MnPd3Zn (#63) by DFT (r2SCAN) -> Mn 3d orbital occupancy per atom 5.5, manganese 3d band centre (filled states only, Fermi level at zero) -3.20 eV, Pd 4d orbital occupancy per atom 9.5, palladium 4d band centre (filled states only, Fermi level at zero) -2.96 eV, Zn 3d orbital occupancy per atom 10, zinc 3d band centre (filled states only, Fermi level at zero) -7.27 eV
C14H24N6O12S2Zn (#2) by r2SCAN+rVV10 -> N 2p orbital occupancy per atom 3.5, nitrogen 2p band centre (filled states only, valence band top at zero) -6.15 eV, H 1s orbital occupancy per atom 0.5, hydrogen 1s band centre (filled states only, valence band top at zero) -7.04 eV, Zn 3d orbital occupancy per atom 10, zinc 3d band centre (filled states only, valence band top at zero) -5.05 eV
Y6RuBr10 (#2) by r2SCAN+rVV10 -> Y 4d orbital occupancy per atom 1.8, yttrium 4d band centre (filled states only, valence band top at zero) -3.21 eV, Ru 4d orbital occupancy per atom 7.4, ruthenium 4d band centre (filled states only, valence band top at zero) -2.33 eV, Br 4p orbital occupancy per atom 5.4, bromine 4p band centre (filled states only, valence band top at zero) -5.12 eV
Ag3TeSe2 (#11) by r2SCAN+rVV10 -> Ag 4d orbital occupancy per atom 9.8, silver 4d band centre (filled states only, Fermi level at zero) -4.05 eV, Te 5s orbital occupancy per atom 1.9, tellurium 5s band centre (filled states only, Fermi level at zero) -11.20 eV, Te 5p orbital occupancy per atom 4.1, tellurium 5p band centre (filled states only, Fermi level at zero) -3.06 eV
Y4Ag3Zn (Pmm2) by DFT (r2SCAN) -> Y 4d orbital occupancy per atom 2.2, yttrium 4d band centre (filled states only, Fermi level at zero) -1.67 eV, Ag 4d orbital occupancy per atom 9.7, silver 4d band centre (filled states only, Fermi level at zero) -5.41 eV, Zn 3d orbital occupancy per atom 9.9, zinc 3d band centre (filled states only, Fermi level at zero) -7.26 eV
Cs3YTa2O8 (#164) by DFT (r2SCAN) -> O 2p orbital occupancy per atom 5.0, oxygen 2p band centre (filled states only, valence band top at zero) -1.41 eV
BaAgAu2Ga (#119) by DFT (r2SCAN) -> Ba 5p orbital occupancy per atom 6.0, barium 5p band centre (filled states only, Fermi level at zero) -13.66 eV, Ag 4d orbital occupancy per atom 9.9, silver 4d band centre (filled states only, Fermi level at zero) -4.67 eV, Au 5d orbital occupancy per atom 9.7, gold 5d band centre (filled states only, Fermi level at zero) -4.58 eV
Y2CoNi3P4 (#115) by DFT (r2SCAN) -> Y 4d orbital occupancy per atom 2.3, yttrium 4d band centre (filled states only, Fermi level at zero) -3.66 eV, Co 3d orbital occupancy per atom 7.9, cobalt 3d band centre (filled states only, Fermi level at zero) -2.41 eV, Ni 3d orbital occupancy per atom 8.8, nickel 3d band centre (filled states only, Fermi level at zero) -2.90 eV
MgIn2CrF6 (#139) by r2SCAN+U -> In 5s orbital occupancy per atom 1.8, indium 5s band centre (filled states only, valence band top at zero) -2.99 eV, In 5p orbital occupancy per atom 0.5, indium 5p band centre (filled states only, valence band top at zero) -6.02 eV, Cr 3d orbital occupancy per atom 4.3, chromium 3d band centre (filled states only, valence band top at zero) -1.88 eV
C12H8MnN2Se3Sn (P-1) by r2SCAN+rVV10 -> Sn 5s orbital occupancy per atom 1.2, tin 5s band centre (filled states only, valence band top at zero) -8.34 eV, Sn 5p orbital occupancy per atom 1.5, tin 5p band centre (filled states only, valence band top at zero) -3.45 eV, C 2p orbital occupancy per atom 2.6, carbon 2p band centre (filled states only, valence band top at zero) -6.11 eV
Ag6RuCl12 (R-3) by r2SCAN+rVV10 -> Ag 4d orbital occupancy per atom 9.8, silver 4d band centre (filled states only, Fermi level at zero) -2.61 eV, Ru 4d orbital occupancy per atom 6.3, ruthenium 4d band centre (filled states only, Fermi level at zero) -3.55 eV, Cl 3p orbital occupancy per atom 5.4, chlorine 3p band centre (filled states only, Fermi level at zero) -3.14 eV
Ca3V2Cu2P4 (#164) by DFT (r2SCAN) -> V 3d orbital occupancy per atom 3.9, vanadium 3d band centre (filled states only, Fermi level at zero) -1.83 eV, Cu 3d orbital occupancy per atom 9.8, copper 3d band centre (filled states only, Fermi level at zero) -3.57 eV, P 3p orbital occupancy per atom 4.5, phosphorus 3p band centre (filled states only, Fermi level at zero) -3.44 eV
elpasolite Rb2KScF6 (Fm-3m) by DFT (r2SCAN) -> Rb 4p orbital occupancy per atom 6.0, rubidium 4p band centre (filled states only, valence band top at zero) -7.17 eV, K 3p orbital occupancy per atom 6.0, potassium 3p band centre (filled states only, valence band top at zero) -8.73 eV, Sc 3d orbital occupancy per atom 1.1, scandium 3d band centre (filled states only, valence band top at zero) -1.45 eV
TaNb2Sb (P42/mmc) by DFT (r2SCAN) -> Ta 5d orbital occupancy per atom 4.1, tantalum 5d band centre (filled states only, Fermi level at zero) -2.00 eV, Nb 4d orbital occupancy per atom 4.4, niobium 4d band centre (filled states only, Fermi level at zero) -1.95 eV, Sb 5s orbital occupancy per atom 1.3, antimony 5s band centre (filled states only, Fermi level at zero) -10.77 eV
Ba3Ag2Ge3 (#63) by DFT (r2SCAN) -> Ba 5p orbital occupancy per atom 6.0, barium 5p band centre (filled states only, Fermi level at zero) -13.69 eV, Ag 4d orbital occupancy per atom 9.8, silver 4d band centre (filled states only, Fermi level at zero) -4.84 eV, Ge 4s orbital occupancy per atom 1.6, germanium 4s band centre (filled states only, Fermi level at zero) -7.91 eV
Ba4Ce3O10 (#139) by DFT (r2SCAN) -> Ba 5p orbital occupancy per atom 5.9, barium 5p band centre (filled states only, valence band top at zero) -11.40 eV, Ce 5d orbital occupancy per atom 1.6, cerium 5d band centre (filled states only, valence band top at zero) -2.40 eV, Ce 4f orbital occupancy per atom 0.9, cerium 4f band centre (filled states only, valence band top at zero) -0.97 eV
Sr2NiPaO6 (#12) by r2SCAN+U -> O 2p orbital occupancy per atom 4.9, oxygen 2p band centre (filled states only, valence band top at zero) -2.70 eV
LaScZn10 (#47) by DFT (r2SCAN) -> La 5d orbital occupancy per atom 3.2, lanthanum 5d band centre (filled states only, Fermi level at zero) -2.15 eV, La 4f orbital occupancy per atom 0.2, lanthanum 4f band centre (filled states only, Fermi level at zero) -1.68 eV, Sc 3d orbital occupancy per atom 2.2, scandium 3d band centre (filled states only, Fermi level at zero) -1.64 eV
ScIrGa2 (Cmcm) by DFT (r2SCAN) -> Sc 3d orbital occupancy per atom 1.7, scandium 3d band centre (filled states only, Fermi level at zero) -2.23 eV, Ir 5d orbital occupancy per atom 8.1, iridium 5d band centre (filled states only, Fermi level at zero) -2.83 eV, Ga 4s orbital occupancy per atom 1.1, gallium 4s band centre (filled states only, Fermi level at zero) -7.03 eV
CaLa2Pd9 (#166) by DFT (r2SCAN) -> La 5d orbital occupancy per atom 2.1, lanthanum 5d band centre (filled states only, Fermi level at zero) -2.85 eV, La 4f orbital occupancy per atom 0.2, lanthanum 4f band centre (filled states only, Fermi level at zero) -2.32 eV, Pd 4d orbital occupancy per atom 9.3, palladium 4d band centre (filled states only, Fermi level at zero) -2.73 eV
MgRh2Ge (#123) by DFT (r2SCAN) -> Rh 4d orbital occupancy per atom 8.6, rhodium 4d band centre (filled states only, Fermi level at zero) -2.90 eV, Ge 4s orbital occupancy per atom 1.4, germanium 4s band centre (filled states only, Fermi level at zero) -10.02 eV, Ge 4p orbital occupancy per atom 2.9, germanium 4p band centre (filled states only, Fermi level at zero) -4.64 eV
CoMn2Te4 (#227) by DFT (r2SCAN) -> Te 5p orbital occupancy per atom 4.6, tellurium 5p band centre (filled states only, Fermi level at zero) -2.88 eV
Y5ScCu4 (#123) by DFT (r2SCAN) -> Y 4d orbital occupancy per atom 2.3, yttrium 4d band centre (filled states only, Fermi level at zero) -1.76 eV, Sc 3d orbital occupancy per atom 1.7, scandium 3d band centre (filled states only, Fermi level at zero) -0.75 eV, Cu 3d orbital occupancy per atom 9.7, copper 3d band centre (filled states only, Fermi level at zero) -3.15 eV
LaMgCuSn2 (I-4m2) by DFT (r2SCAN) -> Sn 5s orbital occupancy per atom 1.5, tin 5s band centre (filled states only, Fermi level at zero) -8.06 eV, Sn 5p orbital occupancy per atom 3.4, tin 5p band centre (filled states only, Fermi level at zero) -2.89 eV